DFT-r2SCAN predicts that TiAl3 in I4/mmm has a heat capacity at 50 K and constant volume of 6.4 J/(mol K), a heat capacity at 100 K and constant volume of 35.6 J/(mol K), a heat capacity at 200 K and constant volume of 73.6 J/(mol K), a heat capacity at 298 K and constant volume of 86.4 J/(mol K), a heat capacity at 600 K and constant volume of 96.4 J/(mol K) and a heat capacity at 1000 K and constant volume of 98.4 J/(mol K).
DFT-r2SCAN gives Ca₇H₁₂Cl₂ in P6̄ a heat capacity at 50 K and constant volume of 46 J/(mol K), a heat capacity at 100 K and constant volume of 136 J/(mol K), a heat capacity at 200 K and constant volume of 220 J/(mol K), a heat capacity at 298 K and constant volume of 292 J/(mol K), a heat capacity at 600 K and constant volume of 426 J/(mol K) and a heat capacity at 1000 K and constant volume of 483 J/(mol K).
DFT-r2SCAN predicts that AuAs₂Te in P2/m has a formation energy relative to the convex hull of 127 meV/atom, a cohesive energy (E_coh) of 2.79 eV atom⁻¹, a Fermi-level density of states of 0.40 per eV per atom, a band-structure Sommerfeld coefficient γ_band of 3.72 mJ/(mol K²), a D_calc of 8.71 g/cm³ and a heat of formation with spin-orbit effects included of 0.070 eV atom⁻¹.
DFT-r2SCAN gives Ba₂AgZn₃Al₄ in P4̄m2 a formation energy relative to the convex hull of 52 meV/atom, a cohesive energy (E_coh) of 2.81 eV atom⁻¹, a Fermi-level density of states of 0.48 per eV per atom, a band-structure Sommerfeld coefficient γ_band of 11.3 mJ/(mol K²) and a D_calc of 5.00 g/cm³.
r2SCAN+U predicts that orthorhombic perovskite SmFeO₃ has a 50 K vibrational entropy of 6.5 J/(mol K), a 100 K vibrational entropy of 24.5 J/(mol K), a 200 K vibrational entropy of 66.5 J/(mol K), a 298 K vibrational entropy of 102.5 J/(mol K), a 600 K vibrational entropy of 179.5 J/(mol K) and a 1000 K vibrational entropy of 241.0 J/(mol K).
r2SCAN+rVV10 gives NbSbTe4 in Cmc21 a formation energy relative to the convex hull of 110 meV/atom, a cohesive energy (E_coh) of 3.49 eV atom⁻¹, a Fermi-level density of states of 0.22 per eV per atom, a band-structure Sommerfeld coefficient γ_band of 3.12 mJ/(mol K²), a D_calc of 6.69 g/cm³ and a heat of formation with spin-orbit effects included of -0.226 eV atom⁻¹.
DFT-r2SCAN predicts that Cr₄PuSe₈ in R3̄m has a formation energy relative to the convex hull of 37 meV/atom, a cohesive energy (E_coh) of 3.86 eV atom⁻¹, a Fermi-level density of states of 0.66 per eV per atom, a band-structure Sommerfeld coefficient γ_band of 20.4 mJ/(mol K²), a D_calc of 5.99 g/cm³ and a heat of formation with spin-orbit effects included of -0.987 eV atom⁻¹.
DFT-r2SCAN predicts that Ti12MoSn3 in Pmmm has a formation energy relative to the convex hull of 27 meV/atom, a cohesive energy (E_coh) of 4.72 eV atom⁻¹, a Fermi-level density of states of 0.72 per eV per atom, a band-structure Sommerfeld coefficient γ_band of 27.2 mJ/(mol K²), a D_calc of 6.01 g/cm³ and a heat of formation with spin-orbit effects included of -0.248 eV atom⁻¹.
PBEsol+DMFT predicts that Zr₃Mn₃Ge₂Si in P6̄2m has a Sommerfeld parameter γ of 124.47 mJ/(mol K²).
DFT-r2SCAN gives Ba6PtAgAu in P-31c a formation energy relative to the convex hull of 17 meV/atom, a cohesive energy (E_coh) of 3.18 eV atom⁻¹, a Fermi-level density of states of 0.51 per eV per atom, a band-structure Sommerfeld coefficient γ_band of 10.71 mJ/(mol K²), a D_calc of 5.10 g/cm³ and a heat of formation with spin-orbit effects included of -0.471 eV atom⁻¹.
PBEsol+DMFT gives CdRuGa in Cmcm a Sommerfeld parameter γ of 3.213 mJ/(mol K²).
r2SCAN, harmonic gives TiMoPt2 in Cmcm an ω_upper/ω_lower of the lowest phonon gap (r2SCAN, 1 if none) of 1, a ZPVE (r²SCAN) of 30.8 meV/atom and an entropy of lattice vibrations at 298 K at the r2SCAN level of 132.0 J/(mol K).
r2SCAN+U predicts that Ca2CoZrO6 in P21/c has a heat capacity at 50 K and constant volume of 20 J/(mol K), a heat capacity at 100 K and constant volume of 73 J/(mol K), a heat capacity at 200 K and constant volume of 155 J/(mol K), a heat capacity at 298 K and constant volume of 195 J/(mol K), a heat capacity at 600 K and constant volume of 233 J/(mol K) and a heat capacity at 1000 K and constant volume of 243 J/(mol K).
DFT-r2SCAN gives WRuRhPt in Pmmm a formation energy relative to the convex hull of 78 meV/atom, a cohesive energy (E_coh) of 6.54 eV atom⁻¹, a Fermi-level density of states of 0.76 per eV per atom, a band-structure Sommerfeld coefficient γ_band of 7.20 mJ/(mol K²), a D_calc of 16.8 g/cm³ and a heat of formation with spin-orbit effects included of -0.186 eV atom⁻¹.
DFT-r2SCAN gives Sc₂WNi₉ in P4/mmm a formation energy relative to the convex hull of 21 meV/atom, a cohesive energy (E_coh) of 5.09 eV atom⁻¹, a Fermi-level density of states of 0.33 per eV per atom, a band-structure Sommerfeld coefficient γ_band of 9.2 mJ/(mol K²), a D_calc of 9.17 g/cm³ and a heat of formation with spin-orbit effects included of -0.267 eV atom⁻¹.
PBEsol+DMFT predicts that alpha-TiAu (uniaxial strain ε = -1.6% along [001]) has a Sommerfeld parameter γ of 2.948 mJ/(mol K²).
r2SCAN+rVV10 predicts that Rb2SnSb in Pbcm has a formation energy relative to the convex hull of 0.0 meV/atom, a cohesive energy (E_coh) of 2.49 eV atom⁻¹, a Fermi-level density of states of 0.12 per eV per atom, a band-structure Sommerfeld coefficient γ_band of 1.16 mJ/(mol K²), a D_calc of 4.45 g/cm³ and a heat of formation with spin-orbit effects included of -0.515 eV atom⁻¹.
DFT-r2SCAN gives Ca2Pt3AgGa4 in P-4m2 a formation energy relative to the convex hull of 25 meV/atom, a cohesive energy (E_coh) of 4.34 eV atom⁻¹, a Fermi-level density of states of 0.50 per eV per atom, a band-structure Sommerfeld coefficient γ_band of 11.8 mJ/(mol K²), a D_calc of 9.13 g/cm³ and a heat of formation with spin-orbit effects included of -0.783 eV atom⁻¹.
DFT-PBEsol predicts that Al2CO in P-4m2 has a lowest Γ-point phonon frequency excluding acoustic modes (imaginary reported as negative) of 299.3 cm-1, an average linear CTE at 300 K of 5.107 ×10⁻⁶ K⁻¹, a Grüneisen γ(300 K) of 0.907, a heat capacity C_p at 300 K of 67.48 J/(mol K) and a S_298.15 of 52.04 J/(mol K).
PBEsol+DMFT gives BaPbTiNbO₆ in I4/mmm (under an applied pressure of 3 GPa) a Sommerfeld parameter γ of 8.19 mJ/(mol K²).
PBEsol+DMFT predicts that Zr4RhCo3 in P4/mmm has a Sommerfeld parameter γ of 28.680 mJ/(mol K²).
PBEsol+DMFT gives the NbAu₄ (0 0 1) surface in I4/mmm (10.2-Å-thick slab) a Sommerfeld parameter γ of 5.135 mJ/(mol K²).
DFT-r2SCAN predicts that Ca₂MgN₂ in P2₁/c has a heat capacity at 50 K and constant volume of 11.0 J/(mol K), a heat capacity at 100 K and constant volume of 39.5 J/(mol K), a heat capacity at 200 K and constant volume of 83.0 J/(mol K), a heat capacity at 298 K and constant volume of 102.0 J/(mol K), a heat capacity at 600 K and constant volume of 118.5 J/(mol K) and a heat capacity at 1000 K and constant volume of 122.5 J/(mol K).
DFT-r2SCAN predicts that MgCo₂Ge in Fm3̄m has a formation energy relative to the convex hull of 130 meV/atom, a cohesive energy (E_coh) of 3.79 eV atom⁻¹, a Fermi-level density of states of 0.21 per eV per atom, a band-structure Sommerfeld coefficient γ_band of 2.00 mJ/(mol K²) and a D_calc of 7.32 g/cm³.